1. Na2AlCO7P (P21/m): r2SCAN meta-GGA r2SCAN band gap without spin-orbit coupling 5.92 eV